DFT results

| crystal | symmetry | method | net magnetic moment [μB per atom] |
|---|---|---|---|
| Sc5AgGa2 | I4/mcm | DFT (r2SCAN) | 0.00 |
| Al2InSb3 | No. 9 | r2SCAN+rVV10 | 0.00 |
| Cl8Mn2SbTl | No. 12 | r2SCAN+U+rVV10 | 0.00 |
| Mn8NbZr3 | No. 8 | DFT (r2SCAN) | 0.41 |